DFT results

When electrons in the conduction band of orthorhombic InS5ScSr2 (space group Cmc2_1) is calculated with r2SCAN+SOC, the highest power factor over relaxation time (300 K) is 4.6 ×10¹⁰ W/(m K² s), the highest power factor over relaxation time (600 K) is 12 ×10¹⁰ W/(m K² s) and the highest power factor over relaxation time (900 K) is 18 ×10¹⁰ W/(m K² s).
We ran r2SCAN+SOC on hole carriers in cubic perovskite F3HgRb (remark: The undoped crystal's own electrons and holes change the coefficient by 10 μV/K or more up to 10¹⁸ per cm³ at 900 K, and the second set's often at heavier doping and lower temperature too. Those values hang on the gap, and on giving electrons and holes the same relaxation time. r2SCAN usually makes a gap too narrow. HSE06 gives these bands a gap of 2.21 eV) and found that its highest power factor over relaxation time (300 K) is 34 ×10¹⁰ W/(m K² s), its highest power factor over relaxation time (600 K) is 63 ×10¹⁰ W/(m K² s) and its highest power factor over relaxation time (900 K) is 89 ×10¹⁰ W/(m K² s).
We ran HSE06+SOC on hole carriers in quartz-type AsBO4 (space group P3_121) (remark: The holes are so heavy that they may hop rather than move in bands, which the calculation assumes) and found that its highest power factor over relaxation time (300 K) is 22 ×10¹⁰ W/(m K² s), its highest power factor over relaxation time (600 K) is 22 ×10¹⁰ W/(m K² s) and its highest power factor over relaxation time (900 K) is 20 ×10¹⁰ W/(m K² s).
We ran r2SCAN+SOC on hole carriers in double perovskite BiLaO6Sr2 and found that its highest power factor over relaxation time (300 K) is 12 ×10¹⁰ W/(m K² s), its highest power factor over relaxation time (600 K) is 23 ×10¹⁰ W/(m K² s) and its highest power factor over relaxation time (900 K) is 28 ×10¹⁰ W/(m K² s).
When electrons in the conduction band of rhombohedral P2S6Sn (space group R3) is calculated with HSE06+SOC, the highest power factor over relaxation time (300 K) is 13 ×10¹⁰ W/(m K² s), the highest power factor over relaxation time (600 K) is 23 ×10¹⁰ W/(m K² s) and the highest power factor over relaxation time (900 K) is 26 ×10¹⁰ W/(m K² s).
When electrons in the conduction band of monoclinic F8In2Mg3 (space group C2/m) is calculated with HSE06+SOC, the highest power factor over relaxation time (300 K) is 13 ×10¹⁰ W/(m K² s), the highest power factor over relaxation time (600 K) is 35 ×10¹⁰ W/(m K² s) and the highest power factor over relaxation time (900 K) is 55 ×10¹⁰ W/(m K² s).
We ran HSE06+SOC on electrons in the conduction band of cubic CLu3Tl (space group Pm-3m) and found that its highest power factor over relaxation time (300 K) is 8.2 ×10¹⁰ W/(m K² s), its highest power factor over relaxation time (600 K) is 13 ×10¹⁰ W/(m K² s) and its highest power factor over relaxation time (900 K) is 21 ×10¹⁰ W/(m K² s).
When hole carriers in tetragonal Ba3Cu2O5S2Sc2 (space group I4/mmm) is calculated with HSE06+SOC, the highest power factor over relaxation time (300 K) is 10 ×10¹⁰ W/(m K² s), the highest power factor over relaxation time (600 K) is 19 ×10¹⁰ W/(m K² s) and the highest power factor over relaxation time (900 K) is 27 ×10¹⁰ W/(m K² s).